First-principles data

* TaMoN (P4/nmm), at p = 3 GPa: PBEsol+DMFT Sommerfeld coefficient 1.776 mJ/(mol K²)